Calculated properties

Within r2SCAN, Al3Co on amorphous HfSiO4 (remark: a learned potential made the glass; this method failed a lab check: effective work function on HfO₂) is found to have an EWF of 4.03 eV.